Computed values

DFT (PBEsol) gives tetragonal MgYZn2Ga in I-4m2 (remark: without LO-TO splitting) a top zone-centre optical mode of 278 cm⁻¹. r2SCAN meta-GGA gives LaPS in Pnma (at 600 K) (remark: metallic, and in good metals electrons carry most of the heat; the lattice part leaves out scattering by electrons, so may be too high) a grain-interior phonon thermal conductivity parallel to a at 100 nm grain size of 1.2 W m⁻¹ K⁻¹, a single-grain lattice thermal conductivity κl (b axis, 100 nm grain) of 3.9 W m⁻¹ K⁻¹ and a c-axis κph within one 100 nm crystallite of 2.7 W m⁻¹ K⁻¹. r2SCAN shifted to the HSE06 gap predicts that orthorhombic Pb(SCN)Cl in Pnma has a refractive index in the long-wavelength limit of 2.23, an optical dielectric constant of 4.99, a real part of the complex refractive index at 589 nm of 2.34, a long-wavelength refractive-index anisotropy of 0.420, an optical anisotropy Δn (589 nm) of 0.491 and an Abbe's number of 15. r2SCAN meta-GGA gives trigonal Y3N2S in P-3m1 an elastic tensor component C11 of 262 GPa, an elastic tensor component C12 of 75.4 GPa, an elastic tensor component C13 of 76.3 GPa, an elastic tensor component C33 of 254 GPa, an elastic tensor component C44 of 104 GPa and an elastic tensor component C14 of 12.4 GPa. r2SCAN meta-GGA predicts that trigonal NiMnSe2 in P-3m1 (calculated at 600 K) has a lattice thermal conductivity along the a axis of 1.8 W m⁻¹ K⁻¹, a κL,b of 1.8 W m⁻¹ K⁻¹ and a lattice thermal conductivity κl in the c direction of 2.0 W m⁻¹ K⁻¹. r2SCAN+rVV10 predicts that monoclinic CuS2O5 in C2/c has a ΔE to next VB (same spin) of 0.00 eV. r2SCAN meta-GGA gives triclinic Au5Zn5Al in P-1 a NN Au–Zn separation of 2.57 Å and a NN Au–Al separation of 2.63 Å. r2SCAN meta-GGA predicts that rhombohedral Cr2(CN2)3 in R-3c has an absolute difference between majority- and minority-spin VBM energies of 0.93 eV and an opposite-spin conduction band edge above the CBM of 0.23 eV. WC gives the orthorhombic Ag2SiTe3(010) surface in Cmc21 (7.6 Å thin film) a surface ionization energy of 5.15 eV. HSE06 hybrid DFT predicts that the cubic ScAgZn2(110) surface in Fm-3m (9.0 Å thin film) has a D(E) averaged from about 0.2 eV below to about 0.2 eV above EF of 0.279 states/eV per atom. r2SCAN+rVV10 predicts that La6As3P2O in C2/m has a number of 4p electrons per arsenic atom in filled states of 3.7, an occupied As 4p band centre relative to EF of -2.15 eV, a number of 3p electrons per phosphorus atom in filled states of 3.8, an occupied P 3p band centre relative to EF of -2.34 eV, a number of 2p electrons per oxygen atom in filled states of 4.9 and an occupied O 2p band centre relative to EF of -3.98 eV. HSE06 hybrid DFT predicts that a neutral Co-on-Zr antisite defect (next to 8 Co and 6 Zr) in tetragonal Zr3Co2Zn in P4/mmm (24-atom supercell) has a near-EF spin polarization of 39.40 % and a maximum atom-resolved spin moment of 2.393 μB. optB86b-vdW predicts that hexagonal CrAu3 in P63/mmc (↑↓↑↓ spin order) has a total magnetic moment per atom of 0.00 μB per atom. r2SCAN meta-GGA gives orthorhombic BaAg2TiO4 in I222 an electron DOS mass mde of 0.73 m_0, an effective density of states in the conduction band at 300 K of 1.6e+19 cm^-3, an energy difference between the first and second conduction bands of 1.90 eV, an effective mass of a hole (m*h) of 1.1 m_0, a density of states effective mass of holes of 1.1 m_0 and an effective DOS Nv (T = 300 K) of 3e+19 cm^-3. vdW-DF3-opt1 predicts that monoclinic Na2Be2AsP in C2/m has a ΔEf of -0.47 eV atom⁻¹. r2SCAN+rVV10 gives CuGa3P2Se2 in Fmm2 an atomic volume of 20.8 A^3/atom. HSE06 with spin–orbit coupling gives orthorhombic LiP5 in Pna21 a Seebeck tensor component Sbb at 900 K without doping of 161 uV/K and an intrinsic Scc(900 K) of -728 uV/K. r2SCAN meta-GGA predicts that monoclinic Mg3MnS4 in P2/c (calculated at 300 K) has a median free path ℓ of the phonons that carry heat of 43 nm, a median group velocity vg of the heat carriers of 3.9 km s⁻¹ and a median τph (heat carriers) of 8.6 ps. r2SCAN+rVV10 with HSE06 band edges predicts that a native Te interstitial in orthorhombic ScInTe3 in Cmc21 (under the most favorable growth conditions for the defect) (remark: further charges may be stable) has a defect formation energy at the valence band maximum (q = +4) of 2.08 eV, a defect formation energy at the valence band maximum (q = +3) of 1.92 eV, a defect formation energy at the valence band maximum (q = +2) of 1.66 eV, a defect formation energy at the valence band maximum (q = +1) of 1.63 eV, a defect formation energy at the valence band maximum (q = 0) of 1.77 eV and a defect formation energy at the valence band maximum (q = -1) of 2.78 eV. r2SCAN meta-GGA predicts that YAl6Si18O2N30 in P1 has an elastic tensor component C44 of 114 GPa, an elastic tensor component C55 of 115 GPa, an elastic tensor component C66 of 125 GPa, an elastic tensor component C14 of 6.9 GPa, an elastic tensor component C15 of -10.9 GPa and an elastic tensor component C16 of -5.4 GPa. r2SCAN meta-GGA gives orthorhombic V6Mo5Pd in Immm a colour parameter L* of 83, a CIE 1976 a* coordinate of 2, a b* value of 3 and a colour coordinate C* (CIELAB) of 4. r2SCAN meta-GGA predicts that tetragonal Y2ScMg3 in P4/mmm has a bare Drude plasma energy of 3.62 eV, a minimum unscreened ħω_p over polarizations of 3.53 eV, a lowest plasmon energy of 11.58 eV, a LSPR quality factor −ε′/ε″ (λ = 633 nm) of 0.13, an opaque-surface solar absorptance α_sol of 44 % and a T_lum (film thickness 10 nm) of 28 %. TASK gives triclinic AgGaSO in P1 (P1 ordering, 60% unlike pairs) (remark: doubtful: a label or description may not fit the structure that was computed) a computed band gap of 1.81 eV. r2SCAN meta-GGA gives the (001) surface of ScVO2(SeO3)2 in P21/c (ending in O2Se over O) an average surface stress (fxx + fyy)/2 (positive in tension) of 0.4 N/m.